Within r2SCAN+rVV10, Ta2PtSe2 [I4/mmm] is found to have a magnetic moment of 0.00 μB/formula unit.
Within r2SCAN+U, Cr1 O8 Ti2 V2 [P1, no. 1] is found to have a magnetic moment of 0.00 μB/formula unit.
Cl6 Cs1 K2 Pu1 [R3, no. 146] was studied in r2SCAN+U, where its net magnetic moment equals 5.0 μB/formula unit.
Mn2TiO4 [Imma] was studied in r2SCAN+U, where its total spin moment equals 0.00 μB per formula unit.
Within rev-vdW-DF2, Hg5 I2 Te2 [C2/m, no. 12] is found to have a total magnetization per formula unit of 0.00 Bohr magnetons.
Within r2SCAN, Cu1 Mo1 O6 V1 [C2, no. 5] is found to have a magnetic moment of 0.01 μB/formula unit.
Be1 Si3 Zr3 [Cmcm, no. 63] was studied in r2SCAN, where its net magnetic moment equals 0.00 μB per formula unit.
Ge1 Ni2 O6 Sc1 [P1, no. 1] was studied in r2SCAN+U, where its total magnetization equals 0.00 μB per formula unit.
Se5 Tl1 Y3 [P21/m, no. 11] was studied in r2SCAN+rVV10, where its magnetic moment equals 0.00 μB/formula unit.
Within r2SCAN, Co1 Fe2 [P4/mmm, no. 123] is found to have a total magnetic moment of 7.35 μB/formula unit.
Ir1 Li1 Se2 [P63/mmc, no. 194] was studied in r2SCAN, where its total magnetic moment per formula unit equals 0.00 μB.
Within r2SCAN+rVV10, Al1 Cl1 Cu2 S2 [I-4m2, no. 119] is found to have a magnetic moment of 0.00 μB per formula unit.
Ga1 Pd1 V1 [P-62m, no. 189] was studied in optB86b-vdW+SOC (remark: another spin order may be lower), where its total magnetic moment equals 0.50 μB/formula unit.
Within r2SCAN-L, Mn1 Ni2 Ta1 [I4/mmm, no. 139] is found to have a magnetic moment of 2.56 μB/formula unit.
Within r2SCAN-L, Ca4TiRuO8 [Cmmm] (remark: another spin order may be lower) is found to have a total magnetic moment of 2.00 μB per formula unit.
La2FeIr4Si3 [P-4m2] was studied in optB86b-vdW (remark: not the ground state), where its total spin moment per formula unit equals 2.13 μB.
ZrI4 [P2/c] was studied in r2SCAN+rVV10, where its total spin moment equals 0.00 μB/formula unit.
Within r2SCAN+U+rVV10, Mn3 O12 Si4 [P4/nbm, no. 125] is found to have a net magnetic moment of 0.00 μB/formula unit.
Be1 F4 Hg1 [Cmcm, no. 63] was studied in r2SCAN, where its magnetic moment equals 0.00 μB/formula unit.
Mn2 Si3 Zr3 [Cmcm, no. 63] was studied in r2SCAN, where its total magnetic moment equals 0.00 μB per formula unit.
Within r2SCAN, Ag2 Cu1 In3 Y3 [P-62m, no. 189] is found to have a total magnetic moment of 0.00 μB per formula unit.
Within PBEsol, Al4 Ca1 Li1 Zn3 [P4/mmm, no. 123] is found to have a total magnetization of 0.00 μB per formula unit.
Within SCAN, As1 Fe2 I1 [R3m, no. 160] (remark: another spin order may be lower) is found to have a magnetic moment of 5.38 μB per formula unit.
Within r2SCAN, Na3MgNbO5 [P-1] is found to have a total spin moment of 0.00 μB per formula unit.